Formula  Space group  Functional  Result
ordered MgSe0.4Te0.6  R-3m  DFT-LDA  unit-cell volume (hexagonal axes) 686.8 Å³; number of atoms in the cell 30
NbHfO4  P21  MACE-MPA-0 (machine-learned potential)  unit-cell volume (12 atoms) 132.6 Å³